Computed values

- orthorhombic Ba$_{2}$RhIn (space group Amm2): r²SCAN ε′(633 nm) -1.5, ε″(633 nm) 15
- hexagonal AgF$_{3}$ (space group P6$_{1}$22): HSE06 calculated lowest direct bandgap 2.29 eV, calculated band gap with SOC 2.04 eV
- Cd2SnGeAs4 (space group C2): r²SCAN mean atomic volume 26.9 Å³/atom
- CdAl4Sb4S (space group R3m): r2SCAN+rVV10 and r2SCAN peak electromechanical coupling k² of the shear thickness mode 0.0 %, maximum e$_{31}$,f 0.08 C/m2, maximum energy harvesting figure of merit 0.1 GPa
- tetragonal WMnPt$_{2}$ (space group P4/mmm): r²SCAN electron occupation of the 5d subshell per tungsten atom 5.0, occupied W 5d band center relative to the Fermi level -3.29 eV, electron occupation of the 3d subshell per manganese atom 5.5, occupied Mn 3d band center relative to the Fermi level -3.39 eV, electron occupation of the 5d subshell per platinum atom 8.9, occupied Pt 5d band center relative to the Fermi level -4.30 eV
- B20 PdGa: PBEsol density of electronic states g(E) within roughly 0.2 eV on either side of the Fermi level 0.269 states/eV per atom
- amorphous silicon zirconium oxynitride (Si$_{0.89}$Zr$_{0.11}$O$_{1.455}$N$_{0.364}$): r2SCAN+rVV10 (remark: a learned potential made the glass) harmonic specific heat at 500 K 0.876 J/g·K, harmonic specific heat at 600 K 0.933 J/g·K
- UCuSn (space group P63/mmc): r²SCAN uranium 6d density of states at the Fermi energy per eV per uranium atom 0.31, uranium 5f density of states at the Fermi energy per eV per uranium atom 0.52, copper 3d density of states at the Fermi energy per eV per copper atom 0.045, tin 5s density of states at the Fermi energy per eV per tin atom 0.005, tin 5p density of states at the Fermi energy per eV per tin atom 0.12
- Zn0.3125Cd0.6875Se/MgSe0.75Te0.25 on Zn0.375Cd0.625Se(001): HSE06+SOC conduction-band offset (MgSe$_{0.75}$Te$_{0.25}$ minus Zn$_{0.3125}$Cd$_{0.6875}$Se) 1.10 eV, valence-band offset (Zn$_{0.3125}$Cd$_{0.6875}$Se minus MgSe$_{0.75}$Te$_{0.25}$) 0.207 eV, calculated energy gap of Zn$_{0.3125}$Cd$_{0.6875}$Se 1.57 eV, calculated energy gap of MgSe$_{0.75}$Te$_{0.25}$ 2.87 eV
- Cd2Hg2Se3Te (space group P3m1): r²SCAN mean atomic volume 30.7 Å³/atom
- FePd2PtNi4 (space group P2/m): r²SCAN magnetization M 0.94 μB per atom
- tetragonal ZnIn$_{2}$Ga$_{9}$ (space group P4/mmm): r²SCAN width of the energy range where the principal components of Re ε differ in sign 0.00 eV, ⟨ε$_{2}$^inter⟩ (800–2500 nm) 90
- monoclinic CaNiRhO$_{4}$ (space group C2/c): HSE06 size of the largest magnetic moment inside any nickel atomic sphere 1.67 Bohr magnetons, size of the largest magnetic moment inside any rhodium atomic sphere 0.56 Bohr magnetons
- rhombohedral Li$_{4}$DyY$_{3}$S$_{8}$ (space group R-3m): r²SCAN V$_{zz}$ at the Y nucleus 1.02 ×10²¹ V/m², η$_{Q}$(Y) 0.02
- monoclinic C$_{4}$H$_{8}$Br$_{2}$O$_{2}$Zn (space group P2$_{1}$/c): r2SCAN+rVV10 bulk/shear modulus ratio 2.03, longitudinal sound velocity v$_{L}$ 2.98 km/s, shear wave velocity 1.62 km/s, average elastic wave velocity v$_{m}$ 1.81 km/s, θ$_{Debye}$ 236 K, minimum lattice thermal conductivity 0.67 W/(m K)
- orthorhombic NaScP$_{2}$S$_{6}$ (space group Fdd2): r²SCAN average second-order on-site IFC of Na atoms 25 N/m, average second-order on-site IFC of Sc atoms 150 N/m, average second-order on-site IFC of P atoms 387 N/m, average second-order on-site IFC of S atoms 154 N/m